Computed values

We ran r²SCAN on the 119Sn nuclear gamma resonance (NGR) spectrum of ScRh2Sn2 (space group #59) and found that its mean isomer shift δ with respect to CaSnO3 or SnO2 is 1.65 mm/s.
When the 119Sn nuclear gamma resonance (NGR) spectrum of LiSn (space group #10) is calculated with r²SCAN, the mean isomer shift δ with respect to CaSnO3 or SnO2 is 2.31 mm/s.
We ran r²SCAN on the 119Sn Mössbauer spectrum of Ca4Pd4Sn3 (space group C2/c) and found that its mean isomer shift δ with respect to CaSnO3 or SnO2 is 1.73 mm/s.